TM gives tetragonal HfAgCu (P4/nmm, tetragonal) a unit cell volume of 98.02 Å³, a number of formula units Z of 2 and a volume per atom of 16.34 Å³. GAM predicts that Ba2Cu2Cd2S5 (C2/m) has a unit cell volume of 551.9 Å³ and a number of formula units Z of 2.